First-principles data

Mo6Mn4CoPd (I4/mmm) by PET-OMat-S (machine-learned potential) -> lowest ω_opt(Γ) (< 0 if imaginary) 89.88 cm⁻¹
BiSCl (P3m1), with the lattice vectors of BiSBr by HSE06+D3 -> lowest ω_opt(Γ) (< 0 if imaginary) 87.60 cm⁻¹
YNbSe4 (I41/a) by DFT (r2SCAN) -> lowest ω_opt(Γ) (< 0 if imaginary) 35.01 cm⁻¹
delta′-Ti2N (I4_1/amd), under biaxial strain of -3% in the (100) plane, other dimensions fixed by DFT (PBEsol) -> lowest ω_opt(Γ) (< 0 if imaginary) 233.1 cm⁻¹
SrS2 (C2/c) by DFT (PBEsol) -> lowest ω_opt(Γ) (< 0 if imaginary) 92.73 cm⁻¹
KHI2 (I4/mcm), +3% biaxial strain in the (001) plane by vdW-DF3-opt1 -> lowest ω_opt(Γ) (< 0 if imaginary) 31.92 cm⁻¹
InAu2Bi (Pm), under 8 GPa by MACE-MPA-0 (machine-learned potential) (remark: doubtful: it relaxed to a cell whose proportions differ from the given one's by over 8%) -> lowest ω_opt(Γ) (< 0 if imaginary) 38.03 cm⁻¹
LiBiO3 (R3c) by DFT (PBEsol) -> lowest ω_opt(Γ) (< 0 if imaginary) 153.1 cm⁻¹
Ca4Pt (Pm-3m) by HISS -> lowest ω_opt(Γ) (< 0 if imaginary) 54.61 cm⁻¹
NaLiZnSnSe4 (Pc), with the lattice vectors of NaLiZnGeSe4 by DFT (PBEsol) -> lowest ω_opt(Γ) (< 0 if imaginary) 29.90 cm⁻¹, ⟨ε∞⟩ 5.934, mean long-wavelength refractive index 2.436
ordered AgTlS1.5Se0.5 (C2) by DFT (r2SCAN) -> lowest ω_opt(Γ) (< 0 if imaginary) 25.64 cm⁻¹
Pt2CoAl (P4/mmm) by hybrid DFT (HSE06) -> lowest ω_opt(Γ) (< 0 if imaginary) 95.95 cm⁻¹
BaNb2O6 (C2/m), uniaxial strain ε = -0.8% along [001] by SevenNet-l3i5 (machine-learned potential) -> lowest ω_opt(Γ) (< 0 if imaginary) 78.73 cm⁻¹
LaSc2LuO6 (P3m1) by DFT (PBEsol) -> lowest ω_opt(Γ) (< 0 if imaginary) 68.85 cm⁻¹, ⟨ε∞⟩ 5.031, mean long-wavelength refractive index 2.243, extraordinary minus ordinary refractive index -0.051
Cs2Co4Se3S (Amm2) by DFT (r2SCAN) (remark: doubtful) -> lowest ω_opt(Γ) (< 0 if imaginary) -445.3 cm⁻¹
Rh3Sb (I4/mmm) by hybrid DFT (HSE06) -> lowest ω_opt(Γ) (< 0 if imaginary) -240.4 cm⁻¹
delafossite CuGaO2 (R-3m), at 5 GPa by DFT (r2SCAN) -> lowest ω_opt(Γ) (< 0 if imaginary) 132.0 cm⁻¹, ⟨ε∞⟩ 5.523, mean long-wavelength refractive index 2.350, extraordinary minus ordinary refractive index -0.327
K2NaLiS2 (P-4m2) by DFT (PBEsol) -> lowest ω_opt(Γ) (< 0 if imaginary) 94.95 cm⁻¹, mean phonon thermal conductivity κph at a temperature of 300 K 1.421 W/m-K, lattice thermal conductivity κ⊥ (normal to c) at 300 K 1.382 W/m-K, κL along the c axis at 300 K 1.498 W/m-K, Tr(κL)/3 at 300 K with zero isotopic mass variance 1.424 W/m-K, ⟨ε∞⟩ 3.650
Sr2SCl2 (P-3m1) by rev-vdW-DF2 -> lowest ω_opt(Γ) (< 0 if imaginary) 77.76 cm⁻¹
Tl3TeBr (C2/m), -1.5% (100) biaxial strain by hybrid DFT (HSE06) -> lowest ω_opt(Γ) (< 0 if imaginary) 13.06 cm⁻¹
TiAu4 (I4/m) by PET-OMAD-S (machine-learned potential) -> lowest ω_opt(Γ) (< 0 if imaginary) 70.76 cm⁻¹
Pt2Te (P6_3/mmc), uniaxial strain ε = +1.5% along [1-100] by CHGNet 0.3.0 (machine-learned potential) -> lowest ω_opt(Γ) (< 0 if imaginary) 59.52 cm⁻¹
Ca3In2O6 (I4/mmm) by r²SCAN+D3(BJ) -> lowest ω_opt(Γ) (< 0 if imaginary) -153.7 cm⁻¹, ⟨ε∞⟩ 3.870, mean long-wavelength refractive index 1.967, extraordinary minus ordinary refractive index -0.046
LaNi2P2 (I4/mmm), with the lattice vectors of ZrNi2P2 by hybrid DFT (HSE06) -> lowest ω_opt(Γ) (< 0 if imaginary) 193.3 cm⁻¹